{"compound": "MgZr2O5 (magnesium zirconium oxide)", "space_group": "Cmcm", "method": "a learned potential, quasi-harmonic to first order, on a structure that the potential relaxed and DFT didn't", "thermal expansion along c at 300 K by a learned potential [10⁻⁶/K]": 8.3}